First-principles data

We ran DFT-r2SCAN on tetragonal Ta₅Se₂ in I4/mmm and found that its plasma frequency along the a axis is 4.2 eV and its ωp (E ∥ c) is 1.7 eV. When Ni₃P (110) deposited on ThOS (001) is calculated with r²SCAN+rVV10, the minimum atom–atom distance between film and substrate is 2.14 angstrom and the interfacial dipole shift is -0.04 eV. We ran r²SCAN+rVV10 on In7VSe20 in P1 and found that its maximum atomic magnetic moment μ_max is 1.75 μ_B, its magnetisation μ0M is 0.00 T and its energy gain of the FM state over the most stable alternative spin configuration is -2 meV per magnetic atom. When Hf substituting for Ti (HfTi) (site 2 of 2) in orthorhombic TiTaRu₂ in Cmmm (1 out of 6) is calculated with r²SCAN+D3(BJ), the density of states within about 0.4 eV of the Fermi energy is 0.939 states/eV per atom. When tetragonal LaPd₈Cu₄ in I4/mmm is calculated with DFT-r2SCAN, the 5d-projected local density of states at the Fermi level per eV per lanthanum atom is 0.31, the 4f-projected local density of states at the Fermi level per eV per lanthanum atom is 0.015, the 4d-projected local density of states at the Fermi level per eV per palladium atom is 0.33 and the 3d-projected local density of states at the Fermi level per eV per copper atom is 0.11. When AgCu2VSe4 in P-42m is calculated with DFT-r2SCAN, the vibrational free energy at 50 K is 30 meV/atom, the vibrational free energy at 100 K is 25 meV/atom, the vibrational free energy at 200 K is 3 meV/atom, the vibrational free energy at 298 K is -29 meV/atom, the vibrational free energy at 600 K is -171 meV/atom and the vibrational free energy at 1000 K is -419 meV/atom. We ran r²SCAN+rVV10 on triclinic CsPuGeS₄ in P1̄ and found that its magnetic moment at the Pu site is 4.76 μ_B. When orthorhombic ordered Ge₀.₃Si₀.₇ in Imm2 (uniaxial [010] strain of -0.5%) is calculated with SevenNet-l3i5 (machine-learned potential), the E_strained − E_unstrained is 0.191 meV/atom and the uniaxial tensile stress (negative in compression) is -0.567 GPa.